{"compound": "Pd3Si", "space_group": "Pnma", "method": "MACE-MPA-0 (a learned potential that was trained on PBE), at its own relaxed structure and not DFT's", "unit-cell volume [Å³]": 238.9, "number of atoms in the cell": 16}
{"compound": "zirconium trichloride", "space_group": "P6_3/mcm", "method": "optB86b-vdW", "unit-cell volume [Å³]": 209.8, "number of atoms in the cell": 8}